HfSiC2 [R3m, #160], +1% biaxial strain in (0001), no Poisson relaxation | LDA | computed Eg: 1.19 eV
alpha-Zr2N2S, +2% biaxial strain in (0001), no Poisson relaxation | PBE | computed minimum direct energy gap: 1.505 eV
Co3PdFe3 [R3, #146] | PET-OMat-S (machine-learned potential) | minimum optical phonon frequency ω_min at the Γ point (imaginary modes negative): 122.8 cm^-1
Th2Ru5PdC2 [P4/mmm, #123], NSP calculation | r2SCAN+rVV10 | cell volume per atom: 15.0 Å^3/atom
TaAsBr [R3m, #160], nanosheet, 3 ML | PBE+D3(BJ) | energy of cleavage: 0.65 J/m²
CsInZr2O6 [P-1, #2] | r2SCAN | enthalpy of formation: -2.92 eV per atom
Na6MgO4 [P6_3mc, #186] | GW (G₀W₀@r2SCAN) | computed Eg: 5.03 eV
SrZn5 [P6/mmm, #191], in the unit cell of LaZn5 | PBEsol | mean nearest-neighbor separation: 2.688 Å | Sr-site bond length averaged over the 18 nearest neighbours: 3.302 Å
Ti2NbTaN4 [Cmmm, #65] | PET-MAD-S 1.6 (machine-learned potential) | minimum optical phonon frequency ω_min at the Γ point (imaginary modes negative): -215.2 cm^-1
ScInAlN3 [P3m1], +3% uniaxial strain along [0001], other dimensions held | PET-OMat-S (machine-learned potential) (remark: without LO-TO splitting) | highest phonon wavenumber at q = 0 (without LO–TO splitting): 618 cm^-1
L21 Ru2VSi | r2SCAN | computed Eg: 0.00 eV
VSn4S10 [C2/m, #12], nanosheet, 2 ML | PBE+D3(BJ) (remark: doubtful: the cells may differ in a second way, such as a distortion that only some of them made, so their differences needn't come from the stated change) | energy of cleavage: 0.32 J/m²
Ac4NiPdO8 [Cmmm, #65] | r2SCAN+U | net spin moment: 0.00 μ_B/atom
ordered CdS0.6Se0.4 [R3m, #160], (11-20) facet, film 8.4 angstroms in thickness | SCAN | VBM depth below vacuum: 6.14 eV
ErCCl [C2/m, #12] | r2SCAN+rVV10 | crystallographic density Dx: 6.26 g/cc | energy relative to the most stable decomposition products: 37 meV/atom | density of states at the Fermi energy: 0.22 per eV per atom
Cr2O5 [Pmmn, #59] | a learned potential, quasi-harmonic to first order, on a structure that the potential relaxed and DFT didn't | orientationally averaged coefficient of linear thermal expansion α at 300 K from a machine-learned interatomic potential: 17.7 ×10⁻⁶ K⁻¹ | average Grüneisen parameter at 300 K from a machine-learning potential: 0.58 | αV KT (300 K, ML potential): 1.27 MPa/K | a-axis CTE at 300 K (MLIP): -3.6 ×10⁻⁶ K⁻¹ | αb (300 K, MLIP): 1.1 ×10⁻⁶ K⁻¹ | axial thermal expansivity (1/c)(dc/dT) at 300 K from an ML potential: 55.6 ×10⁻⁶ K⁻¹
MgBe2F6 [C2] | PBE | cell volume per atom: 14.3 Å^3/atom
LiAuGe [F-43m, #216] | PBE | enthalpy of formation: -0.31 eV per atom
Na3BiMg2O6 [C2/m] | HSE06 | computed direct band gap: 3.77 eV
WC-type ZrS [P-6m2] | PBE | crystallographic density Dx: 5.72 g/cc | energy relative to the most stable decomposition products: -170 meV/atom | cohesive energy (E_coh): 6.29 eV per atom | density of states at the Fermi energy: 0.09 per eV per atom
La4O4Se3 [Amm2] | PBE | bulk modulus B: 75 GPa
AlOF [Pmmn, #59] | r2SCAN+rVV10 | net spin moment: 0.00 μ_B/atom
RbInSe2 [I4/mcm, #140] | r2SCAN+rVV10 | crystallographic density Dx: 4.99 g/cc | energy relative to the most stable decomposition products: -59 meV/atom | cohesive energy (E_coh): 3.34 eV per atom
Lu(TeO3)F [P21/m] | HSE06 | computed Eg: 4.49 eV
ZrRuPtSi2 [I-4m2, #119] | r2SCAN | minimum optical phonon frequency ω_min at the Γ point (imaginary modes negative): 105.9 cm^-1
pyrite FeS2 [Pa-3, #205], at 15 gigapascals | GLLB-SC | computed minimum direct energy gap: 1.458 eV
ordered W0.25Mo0.75C [P-6m2, #187] | r2SCAN | net spin moment: 0.00 μ_B/atom
NiTi2S4 [Cm, #8] | r2SCAN+rVV10 | enthalpy of formation: -1.36 eV per atom
NiO [Fm-3m, #225], transition: Néel | r2SCAN linear response, Monte Carlo | Néel temperature from linear-response theory: 423 K; vs measured: Néel temperature = 524 K (NaCl-type, approximate)
Ta7Co4B7Te2 [Cm, #8] | r2SCAN+rVV10 | computed Eg: 0.00 eV
TlSrPOS3 [Pnma, #62] | r2SCAN | crystallographic density Dx: 4.14 g/cc | energy relative to the most stable decomposition products: 53 meV/atom | cohesive energy (E_coh): 4.15 eV per atom
LiGaO2 [I-42d, #122] | HSE06 | enthalpy of formation: -2.10 eV per atom